DFT results

SnP₃ [R3̄m, #166] by DFT (r2SCAN) => plasma frequency ωp 3.7 eV, root mean square electron velocity on the Fermi surface 0.72 ×10⁶ m/s, N_↑(EF) + N_↓(EF) 0.21 per eV per atom, electron–phonon coupling constant λ 0.36, transport EPC parameter 0.34, energy below which phonons contribute 50% of the transport coupling constant λtr 18 meV
Sc₃ZnO [Pm3̄m, #221] by DFT (r2SCAN) => plasma frequency ωp 3.0 eV, root mean square electron velocity on the Fermi surface 0.37 ×10⁶ m/s, logarithmic moment ωln of the Eliashberg function 27 meV, coupling-weighted RMS phonon energy 32 meV, λ⟨ω²⟩ 210 meV², energy below which phonons contribute 50% of the EPC constant λ 27 meV
Ta₅Sb₄ [I4/m, #87] by PBEsol + SOC => plasma frequency ωp 2.5 eV, root mean square electron velocity on the Fermi surface 0.34 ×10⁶ m/s, N_↑(EF) + N_↓(EF) 0.41 per eV per atom, electron–phonon coupling constant λ 0.28, transport EPC parameter 0.28, energy below which phonons contribute 50% of the transport coupling constant λtr 13 meV
TmPdSn [P6̄2m, #189] by DFT (r2SCAN) => plasma frequency ωp 3.3 eV, root mean square electron velocity on the Fermi surface 0.47 ×10⁶ m/s, N_↑(EF) + N_↓(EF) 0.40 per eV per atom, electron–phonon coupling constant λ 0.35, transport EPC parameter 0.38, energy below which phonons contribute 50% of the transport coupling constant λtr 9.9 meV
Pt₂PdIn [P4/mmm, #123] by PBEsol + SOC => plasma energy ħω_p along a 4.1 eV, c-axis plasma frequency 3.8 eV
La12Ni6Si [Im-3] by DFT (r2SCAN) => plasma frequency ωp 2.0 eV, root mean square electron velocity on the Fermi surface 0.20 ×10⁶ m/s, logarithmic moment ωln of the Eliashberg function 5.4 meV, coupling-weighted RMS phonon energy 7.3 meV, λ⟨ω²⟩ 79 meV², energy below which phonons contribute 50% of the EPC constant λ 5.0 meV
NdRuSi₂ [P2₁/m, #11] by DFT (r2SCAN) => plasma frequency ωp 3.7 eV, root mean square electron velocity on the Fermi surface 0.48 ×10⁶ m/s, N_↑(EF) + N_↓(EF) 0.42 per eV per atom, electron–phonon coupling constant λ 0.48, transport EPC parameter 0.46, energy below which phonons contribute 50% of the transport coupling constant λtr 17 meV
BaNi₂Si [Pmmn, #59] by DFT (r2SCAN) => plasma frequency ωp 3.6 eV, root mean square electron velocity on the Fermi surface 0.50 ×10⁶ m/s, N_↑(EF) + N_↓(EF) 0.40 per eV per atom, electron–phonon coupling constant λ 0.23, transport EPC parameter 0.22, energy below which phonons contribute 50% of the transport coupling constant λtr 16 meV